* cubic AuNi4Tm in F-43m, no. 216: DFT-r2SCAN Re(ε) at 633 nm -11, imaginary part of the relative permittivity at 633 nm 25
* monoclinic Ir8Ca4P7 in P21/m, no. 11: DFT-r2SCAN Re(ε) at 633 nm 5.2, imaginary part of the relative permittivity at 633 nm 16